* K2RhInH6 (potassium rhodium indium hydride) [Fm-3m], temperature: 300, doping: 20: DFT (r2SCAN) conductivity mass with 10²⁰ electrons per cm³ at 300 K 0.26 mₑ, complexity factor with 10²⁰ electrons per cm³ at 300 K 43.1, peak power factor with electrons at 300 K for 10 fs along the best axis 80.9 μW/(cm K²), conductivity mass with 10²⁰ holes per cm³ at 300 K 0.13 mₑ, complexity factor with 10²⁰ holes per cm³ at 300 K 4.2, peak power factor with holes at 300 K for 10 fs along the best axis 7.2 μW/(cm K²)